Crystal; Symmetry; Functional; Result
tetragonal Mg2TaPd9; P4/mmm, tetragonal; DFT-r2SCAN; "unscreened plasma energy of the conduction electrons 4.04 eV; minimum unscreened plasma energy over polarizations 3.10 eV; localised surface plasmon Q factor (−ε_1/ε_2) for 633 nm light 0.04; percentage of solar radiation absorbed by an opaque slab 40 %; VLT (10 nm film) 14 %; spectral width of the hyperbolic regime 0.00 eV"
tetragonal Sr2Pd3Ga4Sn; P-4m2, tetragonal; DFT-r2SCAN; "unscreened plasma energy of the conduction electrons 4.59 eV; minimum unscreened plasma energy over polarizations 2.36 eV; energy of the lowest-lying plasmon 12.37 eV; localised surface plasmon Q factor (−ε_1/ε_2) for 633 nm light 0.47; percentage of solar radiation absorbed by an opaque slab 34 %; VLT (10 nm film) 30 %"
SnNbSe2; P63/mmc; DFT-r2SCAN; "unscreened plasma energy of the conduction electrons 3.91 eV; minimum unscreened plasma energy over polarizations 2.03 eV; energy of the lowest-lying plasmon 19.03 eV; percentage of solar radiation absorbed by an opaque slab 51 %; VLT (10 nm film) 40 %; spectral width of the hyperbolic regime 0.44 eV"
Th3Pt4Al4; Immm; DFT-r2SCAN; "unscreened plasma energy of the conduction electrons 3.55 eV; minimum unscreened plasma energy over polarizations 3.06 eV; energy of the lowest-lying plasmon 15.40 eV; percentage of solar radiation absorbed by an opaque slab 43 %; VLT (10 nm film) 25 %; spectral width of the hyperbolic regime 0.00 eV"
rhombohedral MgCu4Ge2; R-3m, rhombohedral; DFT-r2SCAN; "unscreened plasma energy of the conduction electrons 6.14 eV; minimum unscreened plasma energy over polarizations 4.55 eV; energy of the lowest-lying plasmon 15.24 eV; localised surface plasmon Q factor (−ε_1/ε_2) for 633 nm light 0.59; percentage of solar radiation absorbed by an opaque slab 33 %; VLT (10 nm film) 33 %"
tetragonal HfPd9In2; P4/mmm, tetragonal; DFT-r2SCAN; "unscreened plasma energy of the conduction electrons 3.81 eV; minimum unscreened plasma energy over polarizations 2.83 eV; percentage of solar radiation absorbed by an opaque slab 41 %; VLT (10 nm film) 13 %; spectral width of the hyperbolic regime 0.00 eV; average interband contribution to Im(ε) in the 800–2500 nm range 34"
monoclinic Mg2Cu2Ge; C2/c, monoclinic; DFT-r2SCAN; "unscreened plasma energy of the conduction electrons 4.96 eV; minimum unscreened plasma energy over polarizations 3.90 eV; energy of the lowest-lying plasmon 13.82 eV; localised surface plasmon Q factor (−ε_1/ε_2) for 633 nm light 0.14; percentage of solar radiation absorbed by an opaque slab 36 %; VLT (10 nm film) 21 %"
orthorhombic TlCd3O4; Pmn21, orthorhombic; DFT-r2SCAN; "unscreened plasma energy of the conduction electrons 2.45 eV; minimum unscreened plasma energy over polarizations 2.12 eV; energy of the lowest-lying plasmon 1.20 eV; interband absorption onset energy 1.71 eV; above-plasmon transparency window width 0.50 eV; percentage of solar radiation absorbed by an opaque slab 77 %"